DFT results

According to r²SCAN+rVV10, NaBa₂O (space group R-3m) has a largest atomic moment of 0.10 μB, a magnetisation of 0.05 T and a lead of parallel spins over the best other order of 25 meV per magnetic atom. According to r²SCAN, Ba2CuO2Cl2 (space group I4/mmm) has a largest atomic moment of 0.50 μB and a magnetisation of 0.00 T.